Simulation summary

Formula & Space group & Case & Functional & Result \\
\hline
monoclinic Ba2AgAu6 & C2 & - & PET-MAD, harmonic, at constant volume, on a structure that the potential relaxed and DFT didn't & MLIP harmonic CV(298 K) 221.4 J/(mol K) \\
Ni2Co3Pd & P-6m2 & -1.5% biaxial strain in the (11-20) plane & PBEsol+DMFT & Sommerfeld parameter γ 152.04 mJ/(mol K²) \\